Simulation summary

Task: estimate the PBEsol+DMFT result for monoclinic NiVO<sub>4</sub> [C2/m, monoclinic] (uniaxially strained by -1.5% along [010]).
Answer: Sommerfeld coefficient 21.774 mJ/(mol K²)

Q: What does PBEsol+DMFT give for tetragonal ZrPdGe<sub>2</sub> [P4/nmm, tetragonal]?
A: The Sommerfeld coefficient is 5.488 mJ/(mol K²).

Q: What does PBEsol+DMFT give for trigonal NbV<sub>2</sub>Se<sub>4</sub>Te<sub>2</sub> [P3m1, trigonal]?
A: The Sommerfeld coefficient is 45.000 mJ/(mol K²).

Task: estimate the PBEsol+DMFT result for tetragonal Ir<sub>5</sub>Pd [P4/mmm, tetragonal].
Answer: Sommerfeld coefficient 14.610 mJ/(mol K²)

Q: What does PBEsol+DMFT give for monoclinic ZrVMo<sub>2</sub>N<sub>4</sub> [P2/m, monoclinic] (ordered, space group P2/m, 22% unlike pairs)?
A: The Sommerfeld coefficient is 11.040 mJ/(mol K²).

Q: What does PBEsol+DMFT give for orthorhombic Ru<sub>4</sub>CoNi<sub>3</sub> [Imm2, orthorhombic]?
A: The Sommerfeld coefficient is 40.032 mJ/(mol K²).

Task: estimate the PBEsol+DMFT result for triclinic Nb<sub>2</sub>PdS<sub>4</sub> [P-1, triclinic].
Answer: Sommerfeld coefficient 9.373 mJ/(mol K²)

Q: What does PBEsol+DMFT give for monoclinic Co<sub>3</sub>NiSe<sub>8</sub> [C2/m, monoclinic]?
A: The Sommerfeld coefficient is 17.78 mJ/(mol K²).

Task: estimate the PBEsol+DMFT result for monoclinic Mg<sub>2</sub>RhAl<sub>2</sub>In [C2/m, monoclinic].
Answer: Sommerfeld coefficient 4.794 mJ/(mol K²)

Q: What does PBEsol+DMFT give for cubic Ti<sub>3</sub>Sn [Pm-3m, cubic] ((001) plane strained biaxially by +0.8%)?
A: The Sommerfeld coefficient is 17.908 mJ/(mol K²).

Task: estimate the PBEsol+DMFT result for rock-salt TiN [Fm-3m] (-2.4% biaxial strain in the (111) plane).
Answer: Sommerfeld coefficient 2.192 mJ/(mol K²)
In the lab, unstrained TiN (B1, Fm-3m) shows a Sommerfeld coefficient of 3.3 mJ/(mol K²) (low-temperature specific heat).

Q: What does PBEsol+DMFT give for trigonal Co<sub>2</sub>NiAg<sub>3</sub> [P3m1, trigonal]?
A: The Sommerfeld coefficient is 74.46 mJ/(mol K²).

Task: estimate the PBEsol+DMFT result for tetragonal CaRuIrSi<sub>2</sub> [I-4m2, tetragonal].
Answer: Sommerfeld coefficient 6.465 mJ/(mol K²)

Q: What does PBEsol+DMFT give for trigonal PtCu<sub>5</sub>Co<sub>4</sub> [P3m1, trigonal]?
A: The Sommerfeld coefficient is 112.7 mJ/(mol K²).

Task: estimate the PBEsol+DMFT result for tetragonal TiRhCu<sub>2</sub> [I4/mmm, tetragonal].
Answer: Sommerfeld coefficient 4.568 mJ/(mol K²)

Q: What does PBEsol+DMFT give for hexagonal RhAl<sub>3</sub> [P6<sub>3</sub>/mmc, hexagonal]?
A: The Sommerfeld coefficient is 1.692 mJ/(mol K²).

Q: What does PBEsol+DMFT give for orthorhombic CoNi<sub>7</sub>B<sub>4</sub> [Cmm2, orthorhombic]?
A: The Sommerfeld coefficient is 27.56 mJ/(mol K²).

Task: estimate the PBEsol+DMFT result for tetragonal Ca<sub>2</sub>CoNi<sub>3</sub>P<sub>4</sub> [P-4m2, tetragonal].
Answer: Sommerfeld coefficient 26.49 mJ/(mol K²)

Q: What does PBEsol+DMFT give for TiPt5P [P4/mmm] (+1% biaxial strain in the (001) plane)?
A: The Sommerfeld coefficient is 12.383 mJ/(mol K²).

Q: What does PBEsol+DMFT give for a sheet of Pd5BiSe2 [I4/mmm] (2 layers)?
A: The Sommerfeld coefficient is 10.536 mJ/(mol K²).

Q: What does PBEsol+DMFT give for a (110)-oriented monoclinic Rh<sub>2</sub>CoSe<sub>6</sub> surface [C2/m, monoclinic] (3.6 Å slab)?
A: The Sommerfeld coefficient is 16.218 mJ/(mol K²).

Q: What does PBEsol+DMFT give for cubic Co<sub>2</sub>LiSi [Fm-3m, cubic]?
A: The Sommerfeld coefficient is 4.780 mJ/(mol K²).

Task: estimate the PBEsol+DMFT result for orthorhombic Co<sub>4</sub>AlIn<sub>2</sub>Ge [Pmmm, orthorhombic].
Answer: Sommerfeld coefficient 47.752 mJ/(mol K²)

Q: What does PBEsol+DMFT give for orthorhombic Mn<sub>2</sub>B<sub>2</sub>Si [Cmmm, orthorhombic]?
A: The Sommerfeld coefficient is 8.615 mJ/(mol K²).